Simulation summary

With PBEsol, we obtain for HgGaAlTeSe3 (P1) a polycrystalline longitudinal sound velocity of 3.207 km s⁻¹, a vt (polycrystal) of 1.805 km s⁻¹ and a Debye temperature from elastic constants of 199.4 K.